Simulation summary

At the DFT (PBE) level, Pt3Cd3Ga2 in Pm, No. 6 shows a unit cell volume (Z = 1) of 160.1 Å³.